First-principles data

[LDA] Mg3NH3 [Pm-3m]: cell volume = 73.11 Å³, number of atoms in the cell = 7, volume per atom = 10.44 Å³
[LDA] alpha-cristobalite SiO2: cell volume (12 atoms) = 151.6 Å³